Calculated properties

According to r²SCAN, FrTcF6 [R-3m] has an avg. Bader vol. (Fr) of 40.4 Å^3, an avg. Bader vol. (Tc) of 9.2 Å^3 and an avg. Bader vol. (F) of 17.3 Å^3.
According to r²SCAN, Sc5ZrCo4 [P4/mmm] has a d_NN(Sc–Co) of 2.68 Å and a shortest Zr–Zr distance of 3.16 Å.
According to r²SCAN+U, manganese orthotellurate [R-3] has an average electron effective mass of 0.40 mₑ.
At the r²SCAN level, europium(II) hydride [Pnma] shows an elastic constant C11 of 77.3 GPa, an elastic constant C12 of 22.0 GPa, an elastic constant C13 of 22.2 GPa, an elastic constant C22 of 88.1 GPa, an elastic constant C23 of 29.9 GPa and an elastic constant C33 of 93.4 GPa.
At the r²SCAN+rVV10 shifted to the HSE06 gap level, CsK3Ag2As2 [Pm] shows a n at 589 nm along the indicatrix axis 36° from the crystallographic c axis of 2.76, a n (λ = 589 nm, E at 51° to a) of 3.37 and a refractive index n along [010] at λ = 589 nm of 3.78.
According to r²SCAN+rVV10, (SnO2)0.722(In2O3)0.111(WO3)0.167 glass (remark: a learned potential made the glass) has a density of 6.585 g/cm3, an E of 97.109 GPa, an avg. CN of cations of 5.708, a bond length averaged over all bonds of 2.046 Å and a per-atom formation energy of -1.826 eV/atom.
At the r²SCAN+U level, Am2Ti3O8 [C2/m] shows an Am-6d N(E_F) per eV per Am atom of 0.017, an Am-5f N(E_F) per eV per Am atom of 0.90, a Ti-3d N(E_F) per eV per Ti atom of 0.11 and an O-2p N(E_F) per eV per O atom of 0.016.
At the r²SCAN+rVV10 with HSE06 band edges level, Cmcm ZrGe2(001) on Fm-3m NaCl(100), fit 2 (remark: this method failed a lab check: a barrier's change between two metals on one substrate) shows an electron Schottky barrier of 2.12 eV and a hole Schottky barrier of 4.57 eV.
At the r²SCAN+rVV10 level, C4H10BClN2O [P-1] shows a number of electrons in occupied 2p states per C atom of 2.8, a normalized first moment of the occupied C 2p projected density of states about the VBM of -4.21 eV, a number of electrons in occupied 1s states per H atom of 0.7, a normalized first moment of the occupied H 1s projected density of states about the VBM of -4.32 eV, a number of electrons in occupied 2p states per B atom of 2.4 and a normalized first moment of the occupied B 2p projected density of states about the VBM of -2.57 eV.
At the r²SCAN level, ScRuPdAl [Pmmm] shows a volume per atom of 15.1 A^3/atom.
According to r²SCAN, Si as a dilute alloying solute in orthorhombic Ag3Sn (remark: it replaces Sn; with a chemical potential of 0.0 eV for the replaced atom) has an enthalpy of dissolution of the solute from its elemental form of 0.89 eV.
At the r²SCAN level, Pt3Au [R-3m] shows a B_0 of 238 GPa.
According to r²SCAN+rVV10, a (101)-oriented chalcopyrite lithium gallium selenide surface has a surface energy σ of 0.60 J/m².
At the r²SCAN level, HgPdIr2O6 [Cmmm] shows a CIELAB lightness of 67, a CIE a* of -7, a b* of 0.00 and a CIELAB chroma of 7.
According to r²SCAN+U shifted to the HSE06 gap, Li4CrAsO6 [C2] has a refractive index at 589 nm normal to the ab plane of 1.84, a refractive index n along [010] at λ = 589 nm of 1.93 and a RI at 589 nm (along a) of 1.93.
According to r²SCAN, CaLaPd2 [Pmc21] has a B_0 of 64 GPa.